Simulation summary

With DFT (r2SCAN), we obtain for BaVAs2O8 (C2/m) a minimum distance from V to its nearest neighbors of 1.866 Å and a maximum distance from V to its first-shell neighbors of 1.949 Å.